cubic MgRhCuAu (F-43m) by r²SCAN → mean Bader charge (Mg) 1.61 e, mean Bader charge (Rh) -0.74 e, mean Bader charge (Cu) 0.16 e, mean Bader charge (Au) -1.03 e
HgCd3O4 (Pmn21), at 300 K by r²SCAN → lattice thermal conductivity (a) 1.6 W/(m K), lattice thermal conductivity (b) 1.5 W/(m K), lattice thermal conductivity (c) 2.3 W/(m K)
monoclinic NbPtS2Se2 (Pm), isolated sheet, 2 layers thick by r²SCAN+D3(BJ) → cleavage energy 0.48 J/m2
CuAl3As2Te2 (P-4m2), on the lattice of CuGa3As2Te2 by HSE06 → lowest optical phonon at the zone centre (negative if imaginary) 52.79 cm⁻¹
hexagonal CsAs4O6Br (P6/mmm) by r²SCAN+rVV10 → electrons per atom (filled shells, O 2p) 4.9, band centre from the valence band top (filled shells, O 2p) -3.87 eV, electrons per atom (filled shells, Br 4p) 5.6, band centre from the valence band top (filled shells, Br 4p) -1.16 eV
monoclinic Na3Ca2AmO6 (C2/m) by r²SCAN → site moments (Am) 4.02 μB
tetragonal Zr2WAu (P4/mmm) by PBEsol → computed band gap 0.00 eV
I-4 Ni3P(100) on Pca21 PtGeSe(010) by r²SCAN+rVV10 with HSE06 band edges (remark: this method failed a lab check: a barrier's change between two metals on one substrate) → electron barrier 0.21 eV, hole barrier 0.69 eV